{"compound": "ZnWO4", "space_group": "P2/c", "method": "r²SCAN+D3", "cell volume V (Z = 2) [Å³]": 130.2}
{"compound": "Co2PdNi5", "space_group": "R3m", "method": "DFT-r2SCAN", "cell volume (hexagonal axes, Z = 3) [Å³]": 269.9}
{"compound": "In5B2AsSb6", "space_group": "R3m, #160", "method": "DFT-r2SCAN", "unit cell volume (hexagonal axes) [Å³]": 1230, "number of atoms in the cell": 42, "volume per atom [Å³]": 29.28}
{"compound": "SmMgZn2", "space_group": "Fm-3m, #225", "method": "DFT-r2SCAN", "unit cell volume (16 atoms) [Å³]": 323.7, "volume per atom [Å³]": 20.23}
{"compound": "La2MnVO6", "space_group": "P4/mmm", "method": "MACE-MPA-0 (machine-learned potential)", "unit-cell volume [Å³]": 123.8, "number of formula units Z": 1}
{"compound": "Li3Al2", "space_group": "R-3m, #166", "method": "PET-MAD-S 1.6 (machine-learned potential)", "unit cell volume (hexagonal axes) [Å³]": 245.3, "number of atoms in the cell": 15}
{"compound": "Na3TaBr2F6", "space_group": "P-1", "method": "r²SCAN+rVV10", "cell volume [Å³]": 446.2, "number of atoms in the cell": 24}
{"compound": "eta-AuSn4", "space_group": "Ccce, #68", "method": "PET-MAD-S 1.6 (machine-learned potential)", "volume of the conventional unit cell (20 atoms) [Å³]": 511.7}
{"compound": "Li2InPb", "space_group": "Fm-3m", "method": "DFT-PBE", "unit cell volume [Å³]": 343.0, "number of formula units Z": 4}
{"compound": "Ba2PdNiSb2", "space_group": "P-6m2, #187", "method": "DFT-HSE06", "cell volume V [Å³]": 175.7, "number of formula units Z": 1}
{"compound": "SnSi7", "space_group": "P-4m2, #115", "method": "PET-OMAD-S (machine-learned potential)", "cell volume V [Å³]": 172.6, "number of formula units Z": 1}
{"compound": "Cu3CrTe3S", "space_group": "R3m, #160", "method": "DFT-r2SCAN", "unit cell volume (hexagonal axes) [Å³]": 578.9, "number of formula units Z": 3, "volume per atom [Å³]": 24.12}
{"compound": "PbTiO3", "space_group": "Cmc21", "method": "DFT-HSE06", "unit cell volume (Z = 4) [Å³]": 338.0, "volume per atom [Å³]": 16.90}
{"compound": "BaCuSi", "space_group": "P6_3/mmc, #194", "method": "r²SCAN+rVV10", "volume of the conventional unit cell [Å³]": 148.6, "number of formula units Z": 2}
{"compound": "beta-RbCuC2", "method": "LDA+SOC", "cell volume V [Å³]": 91.65, "number of atoms in the cell": 4, "volume per atom [Å³]": 22.91}
{"compound": "elemental tantalum", "space_group": "I-43m, #217", "method": "DFT-r2SCAN", "unit cell volume (58 atoms) [Å³]": 1072, "volume per atom [Å³]": 18.49}
{"compound": "Y2NiTiO6", "space_group": "R3, #146", "method": "r²SCAN+U", "unit cell volume (hexagonal axes, 30 atoms) [Å³]": 349.2}
{"compound": "BaSm2ZnO5", "space_group": "Pnma", "method": "revPBE", "conventional cell volume [Å³]": 550.4, "number of formula units Z": 4, "volume per atom [Å³]": 15.29}
{"compound": "Ca6NiPd2In3", "space_group": "Cmmm", "method": "DFT-HSE06", "volume of the conventional unit cell [Å³]": 601.9, "number of atoms in the cell": 24}
{"compound": "CsCl-type RhMg", "space_group": "Pm-3m, #221", "method": "DFT-PBEsol", "unit-cell volume (Z = 1) [Å³]": 29.31, "volume per atom [Å³]": 14.66}
{"compound": "RbCaInBr6", "space_group": "P-31c, #163", "method": "r²SCAN+rVV10", "cell volume [Å³]": 654.3, "number of formula units Z": 2, "volume per atom [Å³]": 36.35}
{"compound": "In2Al3P5", "space_group": "R-3m, #166", "method": "DFT-r2SCAN", "volume of the unit cell (hexagonal axes) [Å³]": 537.9, "number of formula units Z": 3}
{"compound": "Sc6Cu4AlIn", "space_group": "Pmmm", "method": "PET-OMat-S (machine-learned potential)", "cell volume V [Å³]": 221.9, "number of formula units Z": 1}
{"compound": "CaMnSb2", "space_group": "P4/nmm", "method": "DFT-PBEsol", "unit cell volume [Å³]": 192.0, "number of atoms in the cell": 8}